Simulation summary

According to r²SCAN, TmTa2Fe9 (space group R-3m) has a volume of the unit cell (hexagonal axes, 36 atoms) of 493.6 Å³.
According to r²SCAN, Th8C4O (space group #156) has a unit cell volume of 309.1 Å³ and a number of formula units Z of 1.